* VMgO3 (space group #63), V 2p XPS peak, reference: vanadium, in space group 229: r2SCAN meta-GGA initial state part of the shift 1.20 eV